Calculated properties

tetragonal Ba2N (space group #140)
functional: r2SCAN+rVV10
optical transmission window width above the lowest-energy plasmon: 0.27 eV
width of the photon-energy range with indefinite permittivity: 0.09 eV
metric chroma (C*): 3
lightness in CIE L*a*b* colour space: 61
colour coordinate a*: -1
CIELAB yellow-blue coordinate b*: 2